With PBEsol, we obtain for trigonal GaB2P3 (space group P3m1) (biaxially strained by -0.8% in the (0001) plane) (remark: doubtful: the k-mesh, or the interpolation on it, may be too coarse) a mean in-plane stress σ∥ (positive = tensile) of -1.439 GPa.
Calculations on InGaNAs (space group R3m) (-2% biaxial strain in the (0001) plane) with r2SCAN yield a mean in-plane stress σ∥ (positive = tensile) of -3.763 GPa.